{"formula": "TlLu(CO3)2", "sg": "C2/c", "xc": "r2SCAN", "6s orbital population per Tl atom (occupied states)": 1.9, "band center ε_6s − E_VBM of occupied Tl states [eV]": -2.27, "6p orbital population per Tl atom (occupied states)": 0.5, "band center ε_6p − E_VBM of occupied Tl states [eV]": -3.28, "5d orbital population per Lu atom (occupied states)": 1.2, "band center ε_5d − E_VBM of occupied Lu states [eV]": -4.36}
{"formula": "B5 Eu1 O10 Zn1", "sg": "P2₁/c", "xc": "r2SCAN", "2p orbital population per B atom (occupied states)": 1.1, "band center ε_2p − E_VBM of occupied B states [eV]": -5.36, "2p orbital population per O atom (occupied states)": 4.9, "band center ε_2p − E_VBM of occupied O states [eV]": -3.20}
{"formula": "Ag1 In1 S4 Si1", "sg": "I4̄", "xc": "an optimally tuned hybrid (PBE-based, with a spin-orbit correction)", "calculated Eg^dir − Eg (optimally tuned hybrid) [eV]": 0.35}
{"formula": "Ca1 Rh6 Y5", "sg": "Immm", "xc": "r2SCAN", "(ρλ)_max (worst transport axis) [×10⁻¹⁶ Ω m²]": 16.4}